r2SCAN+rVV10 with HSE06 band edges predicts that N_Se in rock-salt lead selenide (space group Fm3̄m) (under the most favorable growth conditions for the defect) has a defect formation energy at the valence band maximum (q = 0) of 3.18 eV and a defect formation energy at the valence band maximum (q = -1) of 3.19 eV.
r2SCAN with HSE06 band edges predicts that Li_Mg in Zn₂MgO₃ (space group Imm2) (under the most favorable growth conditions for the defect) (remark: further charges may be stable) has a defect formation energy at the valence band maximum (q = 0) of 1.43 eV and a defect formation energy at the valence band maximum (q = -1) of 2.32 eV.
r2SCAN with HSE06 band edges gives V_Hf in Ti₂HfCaO₇ (space group P1̄) (most favourable growth environment for this defect, position 2i, (x, y, z) = (0.25, 1.0, 0.48)) a defect formation energy at the valence band maximum (q = -4) of 13.41 eV.
r2SCAN+rVV10 with HSE06 band edges predicts that Fe_Mo in 2H-molybdenum diselenide (space group P6₃/mmc) (under the most favorable growth conditions for the defect) (remark: The perfect crystal gains by a distortion that a defect or a carrier set off in another calculation, so it is probably unstable at 0 K, and these numbers are for the undistorted form) has a defect formation energy at the valence band maximum (q = +2) of 1.46 eV, a defect formation energy at the valence band maximum (q = +1) of 1.28 eV, a defect formation energy at the valence band maximum (q = 0) of 1.61 eV, a defect formation energy at the valence band maximum (q = -1) of 2.45 eV and a defect formation energy at the valence band maximum (q = -2) of 3.61 eV.
r2SCAN with HSE06 band edges gives Sb_Ge in BeAg₂GeSe₄ (space group I4̄) (under the most favorable growth conditions for the defect) a defect formation energy at the valence band maximum (q = +1) of 0.07 eV, a defect formation energy at the valence band maximum (q = 0) of 1.00 eV and a defect formation energy at the valence band maximum (q = -1) of 2.26 eV.
r2SCAN with HSE06 band edges gives Ga_Al in chalcopyrite AlGaN₂ (under the most favorable growth conditions for the defect) a defect formation energy at the valence band maximum (q = 0) of 0.06 eV.
r2SCAN with HSE06 band edges predicts that V_Te in SrTe₃O₈ (space group P4₂/m) (4j site at (0.44, 0.22, 0), most favorable growth conditions for the defect) (remark: further charges may be stable) has a defect formation energy at the valence band maximum (q = -1) of 7.22 eV, a defect formation energy at the valence band maximum (q = -2) of 8.36 eV, a defect formation energy at the valence band maximum (q = -3) of 10.04 eV and a defect formation energy at the valence band maximum (q = -4) of 11.83 eV.
r2SCAN with HSE06 band edges gives V_Ga in Al₂GaCu₃Se₆ (space group C2) (under the most favorable growth conditions for the defect) (remark: further charges may be stable) a defect formation energy at the valence band maximum (q = -2) of 3.52 eV and a defect formation energy at the valence band maximum (q = -3) of 4.38 eV.
r2SCAN with HSE06 band edges predicts that interstitial H in chalcopyrite GaAlAs2 (space group I-42d) (in the growth that favours it most) has a defect formation energy at the valence band maximum (q = +1) of 1.35 eV and a defect formation energy at the valence band maximum (q = -1) of 2.95 eV.
r2SCAN with HSE06 band edges gives V_Si in y-yttrium disilicate (lattice site 2e (0.15, 0.25, 0.57), growth environment where the defect forms most readily) a defect formation energy at the valence band maximum (q = -3) of 15.39 eV and a defect formation energy at the valence band maximum (q = -4) of 19.16 eV.
r2SCAN+rVV10 with HSE06 band edges predicts that N on S's site in β-GaS (space group P63/mmc) (in the growth that favours it most) has a defect formation energy at the valence band maximum (q = 0) of 2.09 eV and a defect formation energy at the valence band maximum (q = -1) of 2.67 eV.
r2SCAN with HSE06 band edges gives Eu_Ag in alpha-silver antimony sulfide (space group C2/c) (lattice site 4e (0, 0.49, 0.25), growth environment where the defect forms most readily) (remark: further charges may be stable) a defect formation energy at the valence band maximum (q = +1) of -0.25 eV and a defect formation energy at the valence band maximum (q = 0) of 1.47 eV.